DFT results

Formula & Symmetry & Functional & Result \\
\hline
CrNNb & #129 & SCAN & conventional cell volume 67.24 Å³; number of formula units Z 2 \\
Ge$_2$Si$_6$TaW$_3$ & #8 & PET-MAD-S 1.6 (machine-learned potential) & volume of the unit cell 336.0 Å³; number of atoms in the cell 24; volume per atom 14.00 Å³ \\
Pd8Ag & C2/m & EAM (force field) & unit-cell volume (Z = 2) 268.6 Å³ \\
Ru34SiO2 & P-3m1 & r2SCAN & unit cell volume 497.6 Å³; number of atoms in the cell 37; volume per atom 13.45 Å³ \\
MnNa$_2$S$_2$ & #72 & r²SCAN+rVV10 & cell volume 415.8 Å³; number of atoms in the cell 20 \\
AsBrSr$_2$ & #166 & SevenNet-l3i5 (machine-learned potential) & volume of the conventional unit cell (hexagonal axes, Z = 3) 404.4 Å³ \\
TaCo2 & Fd-3m & PBE & conventional cell volume (24 atoms) 303.2 Å³; volume per atom 12.63 Å³ \\
rock-salt BaO & Fm-3m & PBE & unit-cell volume 173.0 Å³; number of atoms in the cell 8; volume per atom 21.63 Å³ \\
Mn9Cu3CN2 & P-3m1 & PET-OMat-S (machine-learned potential) & unit-cell volume 167.5 Å³; number of formula units Z 1 \\
ordered W$_{0.5}$Mo$_{0.5}$O$_3$ & #31 & rev-vdW-DF2 & unit cell volume (16 atoms) 203.8 Å³ \\
zinc-blende HfC & F-43m & LDA & cell volume (Z = 4) 121.7 Å³ \\
Sn2PbSiGe4 & Pm & r2SCAN & unit cell volume (Z = 1) 219.9 Å³ \\
ZnCd2S3 & P-3m1 & N12-SX & unit cell volume 112.3 Å³; number of atoms in the cell 6; volume per atom 18.72 Å³ \\
NaScCdCl6 & P3, #143 & SevenNet-l3i5 (machine-learned potential) & volume of the conventional unit cell (9 atoms) 209.1 Å³; volume per atom 23.24 Å³ \\
MoO$_5$Zn$_3$ & #143 & r2SCAN & cell volume V 858.2 Å³; number of formula units Z 8 \\
ordered Rb$_{0.5}$K$_{2.5}$P & #156 & r²SCAN-L & cell volume (8 atoms) 282.9 Å³ \\